DFT results

r2SCAN+rVV10 predicts that SbAsTe3 (C2/m) has a unit cell volume (Z = 4) of 621.4 Å³.

PBEsol gives Cd3Zn4O7 (Imm2) a unit cell volume (28 atoms) of 377.7 Å³.

N12 gives AgAl3 (C2/c) a unit cell volume of 260.4 Å³ and a number of formula units Z of 4.

HSE06 predicts that Sc6S2OSe6 (Imm2) has a unit cell volume of 961.9 Å³ and a number of formula units Z of 2.

PBEsol gives Cu3Zr2TiN6 (C2/m) a volume of the unit cell (Z = 2) of 256.6 Å³.

r2SCAN+D4 predicts that YCd4O(BO3)3 (Cm) has a unit cell volume (Z = 2) of 424.8 Å³.

r2SCAN predicts that NiMnSb2O8 (Cmmm) has a unit cell volume of 255.7 Å³ and a number of formula units Z of 2.

PBEsol predicts that RbScTe2 (P-3m1) has a cell volume of 132.5 Å³ and a number of atoms in the cell of 4.

PET-MAD-S 1.6+D3(BJ) (machine-learned potential) gives Ga2SeS (Cm) a unit cell volume of 365.7 Å³ and a number of atoms in the cell of 16.

SevenNet-l3i5 (machine-learned potential) gives Al3InAsBi3 (Pmm2) a cell volume of 262.8 Å³, a number of formula units Z of 1 and a volume per atom of 32.85 Å³.

r2SCAN gives Sr2SiO4 (C2/c) a volume of the unit cell (Z = 8) of 821.5 Å³.

r2SCAN predicts that LaBiO2Br2 (P4mm) has a conventional cell volume of 130.3 Å³ and a number of formula units Z of 1.

SevenNet-l3i5 (machine-learned potential) gives hcp hafnium (P63/mmc) a volume of the conventional unit cell (2 atoms) of 44.93 Å³ and a volume per atom of 22.47 Å³.

r2SCAN+rVV10 predicts that thallium fluoride (TlF) (I-43d) has a unit cell volume of 606.5 Å³ and a number of atoms in the cell of 24.

PBE+U predicts that GdFe9Ge2 (I41/amd) has a conventional cell volume (48 atoms) of 648.5 Å³.

r2SCAN predicts that SrRu2Sb2 (I4/mmm) has a unit cell volume of 226.9 Å³ and a number of atoms in the cell of 10.